Y3Cu2Al7 in R-3m, #166 was studied in r2SCAN, where its real permittivity ε′ at 633 nm equals 1.7 and its optical dielectric constant (imaginary part, 633 nm) equals 30.
MgTaOsGa in F-43m was studied in r2SCAN, where its bulk modulus B0 equals 191 GPa.
Within r2SCAN, the interface between ScGa2 and ZnSe (001) is found to have an interfacial energy of -0.06 J/m².
Within r²SCAN+U, Cs2NpF7 in C2/c, #15 is found to have an electric field gradient Vzz at Cs of 3.28 ×10²¹ V/m², a ηQ(Cs) of 0.95, an abs(CQ) for Cs of 0.272 MHz and a highest Cs NQR frequency of 0.053 MHz.